Crystal & Space group & Method & Mean atomic volume of the MLFF-optimized structure [A^3/atom] & MLIP formation energy (MLIP-relaxed structures) [eV/atom] & MLIP energy above competing phases (MLIP-relaxed structures) [meV per atom] \\
\hline
Ba3Sb4 & P41 & the learned potential PET-MAD, at its own relaxed structure and not DFT's & 40.32 & -1.021 & 85 \\